Calculated properties

- NbPd₆In (space group #123): DFT (r2SCAN) colour parameter L* 85, CIE 1976 a* coordinate -3, C* value in CIELAB color space 4
- Rh₄Pt₄Sn (space group #139): DFT (r2SCAN) Im ε_inter at ħω = 0.5 eV 152, Im ε_inter at ħω = 0.75 eV 82, Im ε_inter at ħω = 1 eV 50, Im ε_inter at ħω = 1.25 eV 35, Im ε_inter at ħω = 1.5 eV 29, Im ε_inter at ħω = 2 eV 24
- Sr₅CaTe₆ (space group #12): r²SCAN+rVV10 46 component of the elastic stiffness tensor in Voigt notation 10.6 GPa
- SnB₁₂H₁₂ (space group #15): DFT (r2SCAN) energy above the convex hull 0.0 meV per atom, cohesive energy (E_coh) 4.39 eV atom⁻¹, ρ 1.76 g/cc, energy of formation including the spin-orbit interaction -0.164 eV atom⁻¹
- C₁₀H₁₀BiN₁₁ (space group #36): r²SCAN+rVV10 average QTAIM atomic volume of Bi 19.9 Å^3, average QTAIM atomic volume of C 10.9 Å^3, average QTAIM atomic volume of N 14.3 Å^3, average QTAIM atomic volume of H 6.3 Å^3
- Ba4PBiO (space group I4mm), +0.75% shear strain between [100] and [001]: HSEsol frequency of the lowest Γ-point optical mode (negative values denote imaginary frequencies) 32.77 cm-1
- TiO(IO3)2 (space group Cmc21): r²SCAN+rVV10 G 42.1 GPa, E 93.8 GPa, transverse contraction ratio 0.12, ρ 4.66 g/cc, bulk modulus B 38.6 GPa, A^U 0.46
- Tl₂Pu₃TeO₁₂ (space group #5): DFT (r2SCAN) cohesive energy (E_coh) 4.90 eV atom⁻¹, ρ 7.42 g/cc, energy of formation including the spin-orbit interaction -2.154 eV atom⁻¹
- C₁₂H₂₁BrO₃ (space group #2): r²SCAN+rVV10 shifted to the HSE06 gap n∞ 1.62, electronic part of the relative permittivity (εel) 2.63, refractive index n (λ = 589 nm) 1.64, long-wavelength birefringence 0.084, 589 nm birefringence 0.090, Abbe number Vd 59
- Ba₄P₂O (space group #64): r²SCAN+rVV10 electron DOS mass mde 0.57 m₀, NC (300 K) 1.1e+19 cm⁻³, energy separation between the two lowest conduction bands 0.35 eV, effective mass (holes) 1.0 m₀, valence-band density-of-states effective mass 2.0 m₀, VB effective density of states at 300 K 7.3e+19 cm⁻³
- K₂Cu₂HfTe₄ (space group #21): r²SCAN+rVV10 energy above the convex hull 6 meV per atom, cohesive energy (E_coh) 3.81 eV atom⁻¹, ρ 5.55 g/cc, energy of formation including the spin-orbit interaction -0.824 eV atom⁻¹
- CrWO4 (space group Cmmm): r²SCAN+U total magnetic moment per atom 0.67 Bohr magnetons per atom